DFT results

r2SCAN gives monoclinic Sr(N₃)₂ (strontium azide) [P2₁/m] a net magnetic moment of 0.00 μB/formula unit.

r2SCAN predicts that cubic ZnHf [Pm3̄m] has a net magnetic moment of 0.00 μB/formula unit.

r2SCAN+rVV10 gives V3Se4S2 [P-6m2] a net magnetic moment of 0.00 μB/formula unit.

r2SCAN+rVV10 predicts that trigonal Ac₃Pm₂AsS₃ [P3m1] (remark: 4f moments left out; the magnetic order is undecided) has a net magnetic moment of 1.36 μB/formula unit.

r2SCANh predicts that monoclinic Na₂Sb₄O₇ [C2/c] has a net magnetic moment of 0.00 μB/formula unit.

r2SCAN predicts that orthorhombic BeZr [Cmcm] has a net magnetic moment of 0.00 μB/formula unit.

r2SCAN+D4 predicts that tetragonal Au₂XeSe [P4/nmm] has a net magnetic moment of 0.00 μB/formula unit.

r2SCAN gives orthorhombic Mg₂BaO₃ [Immm] a net magnetic moment of 0.00 μB/formula unit.

r2SCAN gives Fe2CrAl [Fm-3m] a net magnetic moment of 0.00 μB/formula unit.

r2SCAN gives trigonal TiCr₃S₆ [P3̄1c] a net magnetic moment of 0.00 μB/formula unit.

r2SCAN+U gives rhombohedral Ti₃MnMgO₈ [R3m] a net magnetic moment of 0.00 μB/formula unit.

r2SCAN+rVV10 predicts that orthorhombic KCs₂P [Pmmn] has a net magnetic moment of 0.00 μB/formula unit.

r2SCAN predicts that CaZr5C3 [P2/c] (remark: the magnetic order is undecided) has a net magnetic moment of 0.33 μB/formula unit.

r2SCAN gives orthorhombic HfCuY₂O₆ [Ibca] a net magnetic moment of 0.00 μB/formula unit.

PBE+U gives As2V2O7 [P21/c] a net magnetic moment of 0.00 μB/formula unit.

r2SCAN+rVV10 gives rhombohedral La₂C [R3̄m] a net magnetic moment of 0.00 μB/formula unit.

r2SCAN gives tetragonal Al₁₅GaCu₄La₅ [I4] a net magnetic moment of 0.00 μB/formula unit.

r2SCAN+rVV10 gives cubic Tl₃TaSe₄ (thallium tantalum selenide) [I4̄3m] a net magnetic moment of 0.00 μB/formula unit.

r2SCAN predicts that Pd5CdP [P4/mmm] has a net magnetic moment of 0.00 μB/formula unit.

PBE predicts that cubic Co₂₁W₂B₆ [Fm3̄m] has a net magnetic moment of 17.86 μB/formula unit.

r2SCAN predicts that triclinic Pt₄₀Fe₁₅Re [P1] has a net magnetic moment of 61.75 μB/formula unit.

r2SCAN gives hexagonal Be₄TaHf₃Ge₄ [P6̄m2] a net magnetic moment of 0.00 μB/formula unit.

r2SCANh gives tetragonal ScCu₁₆Ba₇O₁₆ [I4̄2m] a net magnetic moment of 0.00 μB/formula unit.

LDA gives 2H-AgNiO2 [P63/mmc] a net magnetic moment of 0.68 μB/formula unit.